Simulation summary

With r²SCAN, we obtain for tetragonal LiFeI<sub>4</sub> (I-4, No. 82) an energy of formation of -0.85 eV per atom. Calculations on tetragonal Sc<sub>2</sub>CuZn (P4/mmm, No. 123) with r²SCAN yield an energy of formation of -0.33 eV per atom. Calculations on tetragonal VFe<sub>2</sub> (I4/mmm, No. 139) with r²SCAN (remark: doubtful) yield an energy of formation of -0.13 eV per atom. With r2SCAN+rVV10, we obtain for CsNdTe2 (R-3m) an energy of formation of -1.69 eV per atom. Calculations on rhombohedral HfTa<sub>2</sub>Nb<sub>2</sub> (R-3m, No. 166) with BEEF-vdW (remark: doubtful: it includes the strain energy of another functional's geometry) yield an energy of formation of 0.04 eV per atom. Calculations on rhombohedral Ta<sub>7</sub>Fe<sub>6</sub> (R-3m, No. 166) with r²SCAN (remark: doubtful) yield an energy of formation of -0.07 eV per atom. With PBEsol, we obtain for monoclinic ordered Al<sub>0.25</sub>Ga<sub>0.75</sub>Se (C2, No. 5) an energy of formation of -0.49 eV per atom. Calculations on monoclinic CaNpVO<sub>6</sub> (C2/c, No. 15) with r²SCAN yield an energy of formation of -3.06 eV per atom. With vdW-DF2, we obtain for tetragonal ordered Mg<sub>0.5</sub>Cd<sub>0.5</sub>GeAs<sub>2</sub> (I-4, No. 82) an energy of formation of -0.21 eV per atom. With r²SCAN, we obtain for orthorhombic Y<sub>3</sub>PtO (Cmcm, No. 63) an energy of formation of -1.83 eV per atom. Calculations on monoclinic Zn(IO<sub>3</sub>)<sub>2</sub> (P2<sub>1</sub>/c, No. 14) with r2SCAN+rVV10 yield an energy of formation of -0.65 eV per atom. With r²SCAN, we obtain for a random alloy of Zr0.875Mn0.125O2 (P21/c) an energy of formation of -3.48 eV per atom. Calculations on trigonal Li2IrI6 (P-31m) with r2SCAN+D3(BJ) yield an energy of formation of -0.89 eV per atom. With r2SCAN+rVV10, we obtain for rhombohedral MgGe<sub>2</sub>Bi<sub>2</sub> (R-3m, No. 166) an energy of formation of 0.15 eV per atom. Calculations on monoclinic Ag<sub>2</sub>CuBr<sub>6</sub> (P2<sub>1</sub>/c, No. 14) with r2SCAN+rVV10 yield an energy of formation of -0.33 eV per atom. Calculations on hexagonal TiNbCAs (P-6m2, No. 187) with HSE06 yield an energy of formation of -0.97 eV per atom.